Compound, Symmetry, Functional, Result
tetragonal Ta3Ge2, "P4/mbm, tetragonal", r2SCAN meta-GGA, "electrons per atom (filled shells, Ta 5d) 4.1; band centre from the Fermi level (filled shells, Ta 5d) -3.01 eV; electrons per atom (filled shells, Ge 4s) 1.2; band centre from the Fermi level (filled shells, Ge 4s) -10.56 eV; electrons per atom (filled shells, Ge 4p) 2.9; band centre from the Fermi level (filled shells, Ge 4p) -4.72 eV"
Sr2GaPaO6, P21/c, r2SCAN meta-GGA, "electrons per atom (filled shells, Pa 5f) 1.6; band centre from the valence band top (filled shells, Pa 5f) -1.64 eV; electrons per atom (filled shells, O 2p) 4.9; band centre from the valence band top (filled shells, O 2p) -1.86 eV"
triclinic AgCuBr6, "P-1, triclinic", r²SCAN+rVV10, "electrons per atom (filled shells, Ag 4d) 9.6; band centre from the valence band top (filled shells, Ag 4d) -3.65 eV; electrons per atom (filled shells, Cu 3d) 9.5; band centre from the valence band top (filled shells, Cu 3d) -2.43 eV; electrons per atom (filled shells, Br 4p) 5.2; band centre from the valence band top (filled shells, Br 4p) -2.64 eV"
TiTaNiPd, P4mm, r2SCAN meta-GGA, "electrons per atom (filled shells, Pd 4d) 9.2; band centre from the Fermi level (filled shells, Pd 4d) -3.63 eV"
Cs3PbZn2F9, P-3m1, r2SCAN meta-GGA, "electrons per atom (filled shells, Cs 5p) 5.9; band centre from the valence band top (filled shells, Cs 5p) -5.96 eV; electrons per atom (filled shells, Pb 6s) 1.8; band centre from the valence band top (filled shells, Pb 6s) -5.03 eV; electrons per atom (filled shells, Pb 6p) 0.7; band centre from the valence band top (filled shells, Pb 6p) -4.19 eV"
orthorhombic Sr3AgF7, "Cmcm, orthorhombic", r2SCAN meta-GGA, "electrons per atom (filled shells, Ag 4d) 9.9; band centre from the valence band top (filled shells, Ag 4d) -1.27 eV; electrons per atom (filled shells, F 2p) 5.8; band centre from the valence band top (filled shells, F 2p) -3.67 eV"
cubic HfTi3CN3, "Pm-3m, cubic", r2SCAN meta-GGA, "electrons per atom (filled shells, N 2p) 4.2; band centre from the Fermi level (filled shells, N 2p) -5.45 eV"
trigonal Cs3BiU2S9, "P-3m1, trigonal", r²SCAN+rVV10, "electrons per atom (filled shells, Cs 5p) 6.0; band centre from the valence band top (filled shells, Cs 5p) -7.31 eV; electrons per atom (filled shells, Bi 6s) 1.9; band centre from the valence band top (filled shells, Bi 6s) -10.35 eV; electrons per atom (filled shells, Bi 6p) 2.1; electrons per atom (filled shells, U 6d) 3.0"